At the r2SCAN level, orthorhombic Pd2MoTi3 in Cmmm, orthorhombic shows a real part of the dielectric function at 633 nm of 4.8 and an imaginary relative permittivity (2nk) at 633 nm of 27. At the r2SCAN level, tetragonal Pd12MgSc3 in P4/mmm, tetragonal shows a real part of the dielectric function at 633 nm of 18 and an imaginary relative permittivity (2nk) at 633 nm of 20. According to r2SCAN, tetragonal AgNi2Sc in P4/mmm, tetragonal has a real part of the dielectric function at 633 nm of -1.9 and an imaginary relative permittivity (2nk) at 633 nm of 33. According to r2SCAN, orthorhombic Ag5MgSr6 in Immm, orthorhombic has a real part of the dielectric function at 633 nm of -0.75 and an imaginary relative permittivity (2nk) at 633 nm of 6.9. At the r2SCAN level, tetragonal Ga7PdBa2 in P-4m2, tetragonal shows a real part of the dielectric function at 633 nm of -3.9 and an imaginary relative permittivity (2nk) at 633 nm of 27. At the r2SCAN level, orthorhombic Ru2NiNb3 in Cmmm, orthorhombic shows a real part of the dielectric function at 633 nm of 6.3 and an imaginary relative permittivity (2nk) at 633 nm of 30. According to r2SCAN, orthorhombic Y4BS3 in Cmmm, orthorhombic has a real part of the dielectric function at 633 nm of 0.09 and an imaginary relative permittivity (2nk) at 633 nm of 7.5. At the r2SCAN level, tetragonal Zn2NiTi3 in P4/mmm, tetragonal shows a real part of the dielectric function at 633 nm of 1.7 and an imaginary relative permittivity (2nk) at 633 nm of 20. At the r2SCAN level, orthorhombic Al5Ag7La in Imm2, orthorhombic shows a real part of the dielectric function at 633 nm of -11 and an imaginary relative permittivity (2nk) at 633 nm of 23. At the r2SCAN level, tetragonal Rh5MgY2Si2 in P4/mbm, tetragonal shows a real part of the dielectric function at 633 nm of -3.9 and an imaginary relative permittivity (2nk) at 633 nm of 17. According to r2SCAN, orthorhombic Pd4YLa in Cmcm, orthorhombic has a real part of the dielectric function at 633 nm of 5.4 and an imaginary relative permittivity (2nk) at 633 nm of 16. According to r2SCAN, Sr2Pt2ZnAl in Ibam has a real part of the dielectric function at 633 nm of -3.7 and an imaginary relative permittivity (2nk) at 633 nm of 17. According to r2SCAN, ScAg2In4 in P4/mmm has a real part of the dielectric function at 633 nm of -5.6 and an imaginary relative permittivity (2nk) at 633 nm of 25. According to r2SCAN, monoclinic Ag5SeF2 in Cm, monoclinic has a real part of the dielectric function at 633 nm of 6.1 and an imaginary relative permittivity (2nk) at 633 nm of 12. According to r²SCAN+rVV10, orthorhombic SrSbAs in Cmm2, orthorhombic has a real part of the dielectric function at 633 nm of -5.8 and an imaginary relative permittivity (2nk) at 633 nm of 12. According to r2SCAN, orthorhombic ThY2Si4 in Immm, orthorhombic has a real part of the dielectric function at 633 nm of -3.9 and an imaginary relative permittivity (2nk) at 633 nm of 18. According to r2SCAN, tetragonal In5RhMg in P4/mmm, tetragonal has a real part of the dielectric function at 633 nm of -20 and an imaginary relative permittivity (2nk) at 633 nm of 24. According to r2SCAN, Zr4ZnGa in I422 has a real part of the dielectric function at 633 nm of -1.4 and an imaginary relative permittivity (2nk) at 633 nm of 23. According to r2SCAN, hexagonal Al2Pd4ZrHf in P-6m2, hexagonal has a real part of the dielectric function at 633 nm of 7.4 and an imaginary relative permittivity (2nk) at 633 nm of 8.2. According to r2SCAN, tetragonal Zn4Au3La2Ge in P-4m2, tetragonal has a real part of the dielectric function at 633 nm of -8.4 and an imaginary relative permittivity (2nk) at 633 nm of 18. According to r2SCAN, tetragonal Ni9MoGe2 in P4/mmm, tetragonal has a real part of the dielectric function at 633 nm of -8.1 and an imaginary relative permittivity (2nk) at 633 nm of 29. At the r2SCAN level, Mg4Co7P6 in Im-3m shows a real part of the dielectric function at 633 nm of 4.9 and an imaginary relative permittivity (2nk) at 633 nm of 23. At the r2SCAN level, orthorhombic NiPTe in Pmn21, orthorhombic shows a real part of the dielectric function at 633 nm of 3.8 and an imaginary relative permittivity (2nk) at 633 nm of 26. At the r2SCAN level, monoclinic Ga4In3Mg in C2/m, monoclinic shows a real part of the dielectric function at 633 nm of -39 and an imaginary relative permittivity (2nk) at 633 nm of 27. According to r2SCAN, monoclinic Ru2YLa3 in C2/m, monoclinic has a real part of the dielectric function at 633 nm of 8.4 and an imaginary relative permittivity (2nk) at 633 nm of 18. According to r2SCAN, rhombohedral Ru3V3Si2 in R3m, rhombohedral has a real part of the dielectric function at 633 nm of 22 and an imaginary relative permittivity (2nk) at 633 nm of 29. According to r2SCAN, tetragonal AgEuSeF in P4/nmm, tetragonal has a real part of the dielectric function at 633 nm of 5.9 and an imaginary relative permittivity (2nk) at 633 nm of 0.69. At the r2SCAN level, orthorhombic Ti6CuN4 in Cmcm, orthorhombic shows a real part of the dielectric function at 633 nm of -3.3 and an imaginary relative permittivity (2nk) at 633 nm of 18. At the r2SCAN level, rhombohedral ZrHfCO in R3m, rhombohedral shows a real part of the dielectric function at 633 nm of -2.0 and an imaginary relative permittivity (2nk) at 633 nm of 9.1. At the r2SCAN level, cubic Mn2VNb in Fm-3m, cubic shows a real part of the dielectric function at 633 nm of 6.1 and an imaginary relative permittivity (2nk) at 633 nm of 21. According to r2SCAN, monoclinic Au2Pd5La5 in C2/m, monoclinic has a real part of the dielectric function at 633 nm of -0.54 and an imaginary relative permittivity (2nk) at 633 nm of 14. At the r2SCAN level, Ir2CuInB in P4/mmm shows a real part of the dielectric function at 633 nm of 6.8 and an imaginary relative permittivity (2nk) at 633 nm of 15.